compound & space group & case & theory & result & experiment \\
\hline
perovskite calcium metastannate & - & point defect F_O, crystallographic site 4c, frac. coords. [0.46, 0.25, 0.6] & r2SCAN with HSE06 band edges & (+/0) defect level above the top of the valence band 4.16 eV; (+/0) defect level below the bottom of the conduction band 0.02 eV & - \\
Ti5Pt2C3 & R-3m & - & r²SCAN & Ti 3d PDOS per atom integrated over occupied states 2.8; centre of gravity of the occupied Ti 3d states with respect to the Fermi energy -2.86 eV; Pt 5d PDOS per atom integrated over occupied states 9.0; centre of gravity of the occupied Pt 5d states with respect to the Fermi energy -3.77 eV; C 2p PDOS per atom integrated over occupied states 3.4; centre of gravity of the occupied C 2p states with respect to the Fermi energy -3.48 eV & - \\
monoclinic Sr6AlSi2 & C2/m, No. 12 & - & r²SCAN & number of electrons per f.u. not assigned to any atom 0.68 & - \\
SrCrFeP2 & I-4m2 & - & r²SCAN & volume dependence of the magnetic moment, ∂ln m/∂ln V 0.82; inverse volume compressibility 63.3 GPa & - \\
tetragonal FeNi2 & I4/mmm, No. 139 & - & r²SCAN & G 89.7 GPa; Young's modulus 235 GPa; Poisson's coefficient ν 0.31; density 8.76 g/cm3; inverse volume compressibility 204 GPa; universal anisotropy 1.2 & FeNi2 (awaruite, Pm-3m): density = 8.1 g/cm³ (natural mineral, specific gravity, minor Co, S and SiO2) \\
Ti6ZnAl & Pm-3 & - & PBEsol & bulk modulus 120 GPa & - \\
sulvanite-type copper tantalum sulfide & - & (1 0 0) surface & r²SCAN & r²SCAN adsorption energy E_ads of molecularly adsorbed H2 -0.72 eV & - \\
monoclinic SrHf(PO4)2 & C2/m, No. 12 & - & HSE06 & computed smallest valence-to-conduction band separation at the same k-point 6.63 eV; computed band gap with SOC 6.62 eV; computed smallest direct gap including spin–orbit coupling (SOC) 6.62 eV & - \\